Within LDA, HfGeSi₄N₈ (space group R3m, no. 160) is found to have a cell volume V (hexagonal axes) of 389.5 Å³ and a number of formula units Z of 3. Within r2SCAN, ordered Sn₁.₂₅Si₀.₇₅Pb (space group P3m1, no. 156) is found to have a cell volume (12 atoms) of 396.8 Å³ and a volume per atom of 33.07 Å³. ThAs (space group Fm-3m, no. 225) was studied in r2SCAN, where its cell volume equals 217.2 Å³ and its number of atoms in the cell equals 8. Within MACE-MPA-0 (machine-learned potential), TiZrN₂ (space group P3m1, no. 156) is found to have a volume of the unit cell of 130.9 Å³ and a number of formula units Z of 3. Within PET-OMAD-S (machine-learned potential), AuRhZr (space group I4mm, no. 107) is found to have a volume of the unit cell of 102.8 Å³, a number of formula units Z of 2 and a volume per atom of 17.13 Å³. Within GFN1-xTB (tight binding), Al₆P₅As (space group P3m1, no. 156) is found to have a unit cell volume of 257.4 Å³ and a number of atoms in the cell of 12. Within PET-OMat-S (machine-learned potential), CdMgGe₂As₄ (space group I-4, no. 82) is found to have a unit cell volume of 415.2 Å³ and a number of formula units Z of 2. Al₂AsBi (space group P3m1, no. 156) was studied in PBEsol, where its volume of the conventional unit cell equals 108.6 Å³ and its number of atoms in the cell equals 4.